Simulation summary

Within r²SCAN, RhCu3Al6 [No. 156] is found to have a unit cell volume (Z = 1) of 147.9 Å³.

Within HSE06, CuIn3P2S2 [No. 115] is found to have a unit cell volume (8 atoms) of 188.8 Å³.

LuThPd2 [No. 38] was studied in r²SCAN, where its unit cell volume equals 181.9 Å³ and its number of atoms in the cell equals 8.

Al4GeO8 [No. 12] was studied in r²SCAN, where its unit cell volume equals 256.9 Å³, its number of atoms in the cell equals 26 and its volume per atom equals 9.880 Å³.

Bi4Sb2STe8 [No. 12] was studied in rVV10, where its unit cell volume equals 1032 Å³ and its number of formula units Z equals 2.

Sr2CuIn8 [No. 123] was studied in r²SCAN, where its unit cell volume (11 atoms) equals 285.7 Å³.

AlBN2 [P-4m2] was studied in HSE06, where its unit cell volume equals 63.59 Å³ and its number of atoms in the cell equals 8.

LiScS2 [No. 166] was studied in r²SCAN, where its unit cell volume (hexagonal axes) equals 215.0 Å³ and its number of atoms in the cell equals 12.

Within PET-OMat-S+D3(BJ) (machine-learned potential), C10H4N2S2 [P21/c] is found to have a unit cell volume of 434.1 Å³ and a number of atoms in the cell of 36.

Within GFN1-xTB (tight binding), wurtzite GeC is found to have a unit cell volume of 49.71 Å³ and a number of atoms in the cell of 4.

Ga2B3N3Te2 [No. 143] was studied in HSE06+D3, where its unit cell volume (Z = 1) equals 193.2 Å³ and its volume per atom equals 19.32 Å³.

Ti4As3 [No. 220] was studied in optB86b-vdW, where its unit cell volume (28 atoms) equals 445.2 Å³.

Within MACE-MPA-0 (machine-learned potential), PtNiSi2 [No. 31] is found to have a unit cell volume (Z = 2) of 110.4 Å³.

Co2Pd [No. 71] was studied in PET-OMat-S (machine-learned potential), where its unit cell volume equals 75.16 Å³ and its number of formula units Z equals 2.

La2AgGaSe5 [No. 36] was studied in r²SCAN+rVV10, where its unit cell volume equals 890.6 Å³, its number of atoms in the cell equals 36 and its volume per atom equals 24.74 Å³.

Mg2C [No. 225] was studied in PBE+D3(BJ), where its unit cell volume (12 atoms) equals 155.9 Å³ and its volume per atom equals 12.99 Å³.

SnTe [No. 63] was studied in HSE06+D3(BJ), where its unit cell volume (Z = 4) equals 282.0 Å³.

Li2Mg [No. 139] was studied in PET-OMAD-S (machine-learned potential), where its unit cell volume (6 atoms) equals 118.8 Å³.

Within PET-OMAD-S (machine-learned potential), Ag2Al2SeS3 [No. 5] is found to have a unit cell volume of 343.4 Å³ and a number of formula units Z of 2.

Within r²SCAN, Th2Pt5In4 [No. 139] is found to have a unit cell volume (Z = 2) of 479.8 Å³ and a volume per atom of 21.81 Å³.

PdZn [No. 12] was studied in r²SCAN, where its unit cell volume (Z = 4) equals 112.9 Å³.

Within r²SCAN+rVV10, K4AgPu3Se8 [No. 166] is found to have a unit cell volume (hexagonal axes) of 1381 Å³, a number of formula units Z of 3 and a volume per atom of 28.78 Å³.

Within PET-OMat-S (machine-learned potential), Ba4Zn6TlSiSn8 [No. 121] is found to have a unit cell volume (40 atoms) of 1102 Å³.

antifluorite K2Te was studied in PBEsol, where its unit cell volume (Z = 4) equals 531.3 Å³.